Simulation summary

isotropic Eliashberg theory in r²SCAN gives Zr3CuO (Cmcm) a r2SCAN-based isotropic Migdal–Eliashberg critical temperature corrected for spin-orbit interaction where applicable of 4.4 K.
DFT-r2SCAN predicts that CoS (cobalt(II) sulfide) (P6₃/m) has a normalized volume derivative of the magnetic moment, (V/M)(dM/dV) of 3.41 and a bulk modulus of 26.8 GPa.